First-principles data

Q: What does HSE06 give for Ga on Zr's site next to Ta on Zr's site in monoclinic ZrO2 [P21/c] (remark: the host may rearrange around Ga_Zr–Ta_Zr(+2); the host may rearrange around Ga_Zr(+1))?
A: The Eb for (Ga_Zr–Ta_Zr) (q = +2) from Ga_Zr (q = +1) + Ta_Zr (q = +1) (energy released on pairing) is 0.02 eV.